{"compound": "monoclinic Cu2ZnSnTe3Se", "space_group": "Cm", "system": "free holes", "method": "HSE06 + SOC", "Seebeck coefficient at 600 K (doping 1e+18 per cm³) [μV/K]": 86, "Seebeck coefficient at 600 K (doping 1e+19 per cm³) [μV/K]": 302, "Seebeck coefficient at 600 K (doping 1e+20 per cm³) [μV/K]": 158, "Seebeck coefficient at 600 K (doping 1e+21 per cm³) [μV/K]": 66}
{"compound": "trigonal SrCa2O3", "space_group": "P-3m1", "system": "free holes", "method": "r2SCAN + SOC", "Seebeck coefficient at 600 K (doping 1e+18 per cm³) [μV/K]": 767, "Seebeck coefficient at 600 K (doping 1e+19 per cm³) [μV/K]": 568, "Seebeck coefficient at 600 K (doping 1e+20 per cm³) [μV/K]": 372, "Seebeck coefficient at 600 K (doping 1e+21 per cm³) [μV/K]": 191}
{"compound": "CaZn(AsO4)(OH)", "space_group": "P212121", "system": "holes", "method": "r2SCAN + SOC", "Seebeck coefficient at 600 K (doping 1e+18 per cm³) [μV/K]": 757, "Seebeck coefficient at 600 K (doping 1e+19 per cm³) [μV/K]": 558, "Seebeck coefficient at 600 K (doping 1e+20 per cm³) [μV/K]": 360, "Seebeck coefficient at 600 K (doping 1e+21 per cm³) [μV/K]": 159}
{"compound": "orthorhombic SrCuScTe2S", "space_group": "Cmcm", "system": "conduction-band electrons", "method": "r2SCAN + SOC", "remark": "The undoped crystal's own electrons and holes change the coefficient by 10 μV/K or more up to 10¹⁸ per cm³ at 600 K and up to 10¹⁹ at 900 K, and the second set's often at heavier doping and lower temperature too. Those values hang on the gap, and on giving electrons and holes the same relaxation time. r2SCAN usually makes a gap too narrow. HSE06 gives these bands a gap of 0.90 eV", "Seebeck coefficient at 600 K (doping 1e+18 per cm³) [μV/K]": -385, "Seebeck coefficient at 600 K (doping 1e+19 per cm³) [μV/K]": -317, "Seebeck coefficient at 600 K (doping 1e+20 per cm³) [μV/K]": -146, "Seebeck coefficient at 600 K (doping 1e+21 per cm³) [μV/K]": -57}
{"compound": "monoclinic Sr2ScNbO6", "space_group": "C2/m", "system": "free holes", "method": "r2SCAN + SOC", "Seebeck coefficient at 600 K (doping 1e+18 per cm³) [μV/K]": 816, "Seebeck coefficient at 600 K (doping 1e+19 per cm³) [μV/K]": 617, "Seebeck coefficient at 600 K (doping 1e+20 per cm³) [μV/K]": 420, "Seebeck coefficient at 600 K (doping 1e+21 per cm³) [μV/K]": 227}
{"compound": "monoclinic calcium selenite", "space_group": "P21/c", "system": "free holes", "method": "HSE06 + SOC", "Seebeck coefficient at 600 K (doping 1e+18 per cm³) [μV/K]": 810, "Seebeck coefficient at 600 K (doping 1e+19 per cm³) [μV/K]": 612, "Seebeck coefficient at 600 K (doping 1e+20 per cm³) [μV/K]": 414, "Seebeck coefficient at 600 K (doping 1e+21 per cm³) [μV/K]": 215}
{"compound": "monoclinic BaCaSiS4", "space_group": "P21/m", "system": "free holes", "method": "r2SCAN + SOC", "Seebeck coefficient at 600 K (doping 1e+18 per cm³) [μV/K]": 679, "Seebeck coefficient at 600 K (doping 1e+19 per cm³) [μV/K]": 481, "Seebeck coefficient at 600 K (doping 1e+20 per cm³) [μV/K]": 286, "Seebeck coefficient at 600 K (doping 1e+21 per cm³) [μV/K]": 112}
{"compound": "monoclinic BiCdS2Br", "space_group": "C2/m", "system": "conduction-band electrons", "method": "r2SCAN + SOC", "Seebeck coefficient at 600 K (doping 1e+18 per cm³) [μV/K]": -628, "Seebeck coefficient at 600 K (doping 1e+19 per cm³) [μV/K]": -430, "Seebeck coefficient at 600 K (doping 1e+20 per cm³) [μV/K]": -237, "Seebeck coefficient at 600 K (doping 1e+21 per cm³) [μV/K]": -52}
{"compound": "monoclinic Li5TaO5", "space_group": "C2/c", "system": "free holes", "method": "r2SCAN + SOC", "Seebeck coefficient at 600 K (doping 1e+18 per cm³) [μV/K]": 828, "Seebeck coefficient at 600 K (doping 1e+19 per cm³) [μV/K]": 630, "Seebeck coefficient at 600 K (doping 1e+20 per cm³) [μV/K]": 432, "Seebeck coefficient at 600 K (doping 1e+21 per cm³) [μV/K]": 233}
{"compound": "trigonal Ca5Nb4O15", "space_group": "P-3m1", "system": "conduction-band electrons", "method": "HSE06 + SOC", "Seebeck coefficient at 600 K (doping 1e+18 per cm³) [μV/K]": -749, "Seebeck coefficient at 600 K (doping 1e+19 per cm³) [μV/K]": -551, "Seebeck coefficient at 600 K (doping 1e+20 per cm³) [μV/K]": -357, "Seebeck coefficient at 600 K (doping 1e+21 per cm³) [μV/K]": -173}
{"compound": "Mg4P6ON12", "space_group": "I-43m", "system": "holes", "method": "r2SCAN + SOC", "Seebeck coefficient at 600 K (doping 1e+18 per cm³) [μV/K]": 836, "Seebeck coefficient at 600 K (doping 1e+19 per cm³) [μV/K]": 638, "Seebeck coefficient at 600 K (doping 1e+20 per cm³) [μV/K]": 439, "Seebeck coefficient at 600 K (doping 1e+21 per cm³) [μV/K]": 239}
{"compound": "hexagonal ordered InTe0.5Se0.5", "space_group": "P-6m2", "system": "free holes", "method": "r2SCAN + SOC", "remark": "The undoped crystal's own electrons and holes change the coefficient by 10 μV/K or more up to 10¹⁸ per cm³ at 600 K and up to 10¹⁹ at 900 K, and the second set's often at heavier doping and lower temperature too. Those values, of which some even have their sign reversed, hang on the gap, and on giving electrons and holes the same relaxation time. r2SCAN usually makes a gap too narrow. HSE06 gives these bands a gap of 0.59 eV", "Seebeck coefficient at 600 K (doping 1e+18 per cm³) [μV/K]": 305, "Seebeck coefficient at 600 K (doping 1e+19 per cm³) [μV/K]": 272, "Seebeck coefficient at 600 K (doping 1e+20 per cm³) [μV/K]": 110}
{"compound": "trigonal cesium hexafluoroplatinate(IV)", "space_group": "P-3m1", "system": "conduction-band electrons", "method": "r2SCAN + SOC", "remark": "The electrons are so heavy that they may hop rather than move in bands, which the calculation assumes", "Seebeck coefficient at 600 K (doping 1e+18 per cm³) [μV/K]": -811, "Seebeck coefficient at 600 K (doping 1e+19 per cm³) [μV/K]": -613, "Seebeck coefficient at 600 K (doping 1e+20 per cm³) [μV/K]": -414, "Seebeck coefficient at 600 K (doping 1e+21 per cm³) [μV/K]": -215}
{"compound": "tetragonal ThCuPO", "space_group": "P4/nmm", "system": "free holes", "method": "r2SCAN + SOC", "remark": "The undoped crystal's own electrons and holes change the coefficient by 10 μV/K or more up to 10²⁰ per cm³ at 300 K, up to 10²⁰ at 600 K and up to 10²⁰ at 900 K, and the second set's often at heavier doping and lower temperature too. Those values, of which some even have their sign reversed, hang on the overlap, and on giving electrons and holes the same relaxation time. r2SCAN can close a real gap", "Seebeck coefficient at 600 K (doping 1e+19 per cm³) [μV/K]": 4, "Seebeck coefficient at 600 K (doping 1e+20 per cm³) [μV/K]": 42, "Seebeck coefficient at 600 K (doping 1e+21 per cm³) [μV/K]": 44}
{"compound": "rhombohedral La6MoO12", "space_group": "R-3", "system": "free holes", "method": "HSE06 + SOC", "remark": "The holes are so heavy that they may hop rather than move in bands, which the calculation assumes", "Seebeck coefficient at 600 K (doping 1e+18 per cm³) [μV/K]": 826, "Seebeck coefficient at 600 K (doping 1e+19 per cm³) [μV/K]": 628, "Seebeck coefficient at 600 K (doping 1e+20 per cm³) [μV/K]": 430, "Seebeck coefficient at 600 K (doping 1e+21 per cm³) [μV/K]": 229}
{"compound": "BiAuOS", "space_group": "C2/m", "system": "holes", "method": "r2SCAN + SOC", "remark": "The undoped crystal's own electrons and holes change the coefficient by 10 μV/K or more up to 10²⁰ per cm³ at 300 K, up to 10²⁰ at 600 K and up to 10²⁰ at 900 K, and the second set's often at heavier doping and lower temperature too. Those values hang on the overlap, and on giving electrons and holes the same relaxation time. r2SCAN can close a real gap. HSE06 gives these bands a gap of 0.03 eV", "Seebeck coefficient at 600 K (doping 1e+18 per cm³) [μV/K]": 51, "Seebeck coefficient at 600 K (doping 1e+19 per cm³) [μV/K]": 55, "Seebeck coefficient at 600 K (doping 1e+20 per cm³) [μV/K]": 74, "Seebeck coefficient at 600 K (doping 1e+21 per cm³) [μV/K]": 47}
{"compound": "monoclinic AgInTeSe", "space_group": "Cc", "system": "conduction-band electrons", "method": "HSE06 + SOC", "Seebeck coefficient at 600 K (doping 1e+18 per cm³) [μV/K]": -283, "Seebeck coefficient at 600 K (doping 1e+19 per cm³) [μV/K]": -120}
{"compound": "monoclinic SrGaNbO5", "space_group": "C2/c", "system": "free holes", "method": "r2SCAN + SOC", "Seebeck coefficient at 600 K (doping 1e+18 per cm³) [μV/K]": 776, "Seebeck coefficient at 600 K (doping 1e+19 per cm³) [μV/K]": 578, "Seebeck coefficient at 600 K (doping 1e+20 per cm³) [μV/K]": 380, "Seebeck coefficient at 600 K (doping 1e+21 per cm³) [μV/K]": 186}
{"compound": "tetragonal Hg2SnSe4", "space_group": "I-4", "system": "conduction-band electrons", "method": "r2SCAN + SOC", "remark": "The undoped crystal's own electrons and holes change the coefficient by 10 μV/K or more up to 10¹⁸ per cm³ at 900 K, and the second set's often at heavier doping and lower temperature too. Those values hang on the gap, and on giving electrons and holes the same relaxation time. r2SCAN usually makes a gap too narrow. HSE06 gives these bands a gap of 0.91 eV", "Seebeck coefficient at 600 K (doping 1e+18 per cm³) [μV/K]": -274, "Seebeck coefficient at 600 K (doping 1e+19 per cm³) [μV/K]": -117}
{"compound": "monoclinic ZnBeS2", "space_group": "Cm", "system": "free holes", "method": "r2SCAN + SOC", "Seebeck coefficient at 600 K (doping 1e+18 per cm³) [μV/K]": 605, "Seebeck coefficient at 600 K (doping 1e+19 per cm³) [μV/K]": 408, "Seebeck coefficient at 600 K (doping 1e+20 per cm³) [μV/K]": 226, "Seebeck coefficient at 600 K (doping 1e+21 per cm³) [μV/K]": 111}
{"compound": "orthorhombic BaCaMgBi2", "space_group": "Cmc21", "system": "free holes", "method": "r2SCAN + SOC", "remark": "The undoped crystal's own electrons and holes change the coefficient by 10 μV/K or more up to 10¹⁸ per cm³ at 300 K, up to 10¹⁹ at 600 K and up to 10²⁰ at 900 K, and the second set's often at heavier doping and lower temperature too. Those values, of which some even have their sign reversed, hang on the gap, and on giving electrons and holes the same relaxation time. r2SCAN usually makes a gap too narrow. HSE06 gives these bands a gap of 0.11 eV", "Seebeck coefficient at 600 K (doping 1e+19 per cm³) [μV/K]": 113, "Seebeck coefficient at 600 K (doping 1e+20 per cm³) [μV/K]": 94}
{"compound": "monoclinic Y2Mo4O15", "space_group": "P21/c", "system": "conduction-band electrons", "method": "HSE06 + SOC", "Seebeck coefficient at 600 K (doping 1e+18 per cm³) [μV/K]": -697, "Seebeck coefficient at 600 K (doping 1e+19 per cm³) [μV/K]": -499, "Seebeck coefficient at 600 K (doping 1e+20 per cm³) [μV/K]": -301, "Seebeck coefficient at 600 K (doping 1e+21 per cm³) [μV/K]": -108}
{"compound": "monoclinic Ba2SnS4", "space_group": "P21/c", "system": "conduction-band electrons", "method": "r2SCAN + SOC", "Seebeck coefficient at 600 K (doping 1e+18 per cm³) [μV/K]": -510, "Seebeck coefficient at 600 K (doping 1e+19 per cm³) [μV/K]": -315, "Seebeck coefficient at 600 K (doping 1e+20 per cm³) [μV/K]": -144, "Seebeck coefficient at 600 K (doping 1e+21 per cm³) [μV/K]": -52}
{"compound": "Cu2InGaSe4", "space_group": "I-4", "system": "electrons", "method": "r2SCAN + SOC", "remark": "The undoped crystal's own electrons and holes change the coefficient by 10 μV/K or more up to 10¹⁸ per cm³ at 600 K and up to 10¹⁹ at 900 K, and the second set's often at heavier doping and lower temperature too. Those values hang on the gap, and on giving electrons and holes the same relaxation time. r2SCAN usually makes a gap too narrow. HSE06 gives these bands a gap of 1.03 eV", "Seebeck coefficient at 600 K (doping 1e+18 per cm³) [μV/K]": -192, "Seebeck coefficient at 600 K (doping 1e+19 per cm³) [μV/K]": -100}
{"compound": "Ba2CaS3", "space_group": "P-3m1", "system": "holes", "method": "HSE06 + SOC", "Seebeck coefficient at 600 K (doping 1e+18 per cm³) [μV/K]": 662, "Seebeck coefficient at 600 K (doping 1e+19 per cm³) [μV/K]": 465, "Seebeck coefficient at 600 K (doping 1e+20 per cm³) [μV/K]": 278, "Seebeck coefficient at 600 K (doping 1e+21 per cm³) [μV/K]": 131}
{"compound": "orthorhombic Ba3SnO", "space_group": "Imma", "system": "conduction-band electrons", "method": "r2SCAN + SOC", "remark": "The undoped crystal's own electrons and holes change the coefficient by 10 μV/K or more up to 10¹⁹ per cm³ at 300 K, up to 10²⁰ at 600 K and up to 10²⁰ at 900 K, and the second set's often at heavier doping and lower temperature too. Those values, of which some even have their sign reversed, hang on the gap, and on giving electrons and holes the same relaxation time. r2SCAN can close a real gap", "Seebeck coefficient at 600 K (doping 1e+18 per cm³) [μV/K]": 24, "Seebeck coefficient at 600 K (doping 1e+19 per cm³) [μV/K]": 0, "Seebeck coefficient at 600 K (doping 1e+20 per cm³) [μV/K]": -105, "Seebeck coefficient at 600 K (doping 1e+21 per cm³) [μV/K]": -81}
{"compound": "tetragonal Dy2CdGe2", "space_group": "P4/mbm", "system": "conduction-band electrons", "method": "r2SCAN + SOC", "remark": "The undoped crystal's own electrons and holes change the coefficient by 10 μV/K or more up to 10²¹ per cm³ at 300 K, up to 10²¹ at 600 K and up to 10²¹ at 900 K, and the second set's often at heavier doping and lower temperature too. Those values, of which some even have their sign reversed, hang on the overlap, and on giving electrons and holes the same relaxation time. r2SCAN can close a real gap. In the DFT code and without spin-orbit coupling, HSE06 gives these bands no gap", "Seebeck coefficient at 600 K (doping 1e+18 per cm³) [μV/K]": 2, "Seebeck coefficient at 600 K (doping 1e+19 per cm³) [μV/K]": 2, "Seebeck coefficient at 600 K (doping 1e+20 per cm³) [μV/K]": 2, "Seebeck coefficient at 600 K (doping 1e+21 per cm³) [μV/K]": 4}
{"compound": "monoclinic AgAlTeSe", "space_group": "Cc", "system": "free holes", "method": "r2SCAN + SOC", "Seebeck coefficient at 600 K (doping 1e+18 per cm³) [μV/K]": 612, "Seebeck coefficient at 600 K (doping 1e+19 per cm³) [μV/K]": 417, "Seebeck coefficient at 600 K (doping 1e+20 per cm³) [μV/K]": 245, "Seebeck coefficient at 600 K (doping 1e+21 per cm³) [μV/K]": 121}
{"compound": "rhombohedral BiSb3Te6", "space_group": "R3m", "system": "free holes", "method": "r2SCAN + SOC", "remark": "The undoped crystal's own electrons and holes change the coefficient by 10 μV/K or more up to 10¹⁹ per cm³ at 300 K, up to 10¹⁹ at 600 K and up to 10²⁰ at 900 K, and the second set's often at heavier doping and lower temperature too. Those values hang on the gap, and on giving electrons and holes the same relaxation time. r2SCAN usually makes a gap too narrow. HSE06 gives these bands a gap of 0.13 eV", "Seebeck coefficient at 600 K (doping 1e+18 per cm³) [μV/K]": 91, "Seebeck coefficient at 600 K (doping 1e+19 per cm³) [μV/K]": 148, "Seebeck coefficient at 600 K (doping 1e+20 per cm³) [μV/K]": 166}
{"compound": "K3AuGe4", "space_group": "Pmmn", "system": "holes", "method": "r2SCAN + SOC", "remark": "The undoped crystal's own electrons and holes change the coefficient by 10 μV/K or more up to 10¹⁸ per cm³ at 900 K, and the second set's often at heavier doping and lower temperature too. Those values hang on the gap, and on giving electrons and holes the same relaxation time. r2SCAN usually makes a gap too narrow. HSE06 gives these bands a gap of 1.13 eV", "Seebeck coefficient at 600 K (doping 1e+18 per cm³) [μV/K]": 652, "Seebeck coefficient at 600 K (doping 1e+19 per cm³) [μV/K]": 455, "Seebeck coefficient at 600 K (doping 1e+20 per cm³) [μV/K]": 258, "Seebeck coefficient at 600 K (doping 1e+21 per cm³) [μV/K]": 104}
{"compound": "Y2ZnSe4", "space_group": "Fd-3m", "system": "holes", "method": "r2SCAN + SOC", "remark": "The undoped crystal's own electrons and holes change the coefficient by 10 μV/K or more up to 10¹⁸ per cm³ at 600 K and up to 10¹⁹ at 900 K, and the second set's often at heavier doping and lower temperature too. Those values, of which some even have their sign reversed, hang on the gap, and on giving electrons and holes the same relaxation time. r2SCAN usually makes a gap too narrow. HSE06 gives these bands a gap of 0.91 eV", "Seebeck coefficient at 600 K (doping 1e+18 per cm³) [μV/K]": 469, "Seebeck coefficient at 600 K (doping 1e+19 per cm³) [μV/K]": 395, "Seebeck coefficient at 600 K (doping 1e+20 per cm³) [μV/K]": 208, "Seebeck coefficient at 600 K (doping 1e+21 per cm³) [μV/K]": 74}
{"compound": "Sn5TeS4", "space_group": "C2/m", "system": "electrons", "method": "HSE06 + SOC", "Seebeck coefficient at 600 K (doping 1e+18 per cm³) [μV/K]": -2, "Seebeck coefficient at 600 K (doping 1e+19 per cm³) [μV/K]": -77, "Seebeck coefficient at 600 K (doping 1e+20 per cm³) [μV/K]": -128}